Computed values

Within r²SCAN, Lu3Mg2GaTi2O12 in I41/acd is found to have a net magnetic moment per f.u. of 0.00 μB. NiOF3 in C2/m was studied in HSEsol (remark: doubtful: the run may have ended in a false, metastable or unconverged electronic or spin state; another spin order may be lower), where its total spin moment equals 2.0 μB per formula unit. RbOH·2H2O in I4mm was studied in GGA-PBEsol, where its total spin moment equals 0.00 μB/formula unit. sodium nickel fluoride (Na3Ni2F7) in I4/mmm was studied in r²SCAN, where its magnetic moment per formula unit equals 0.00 μB.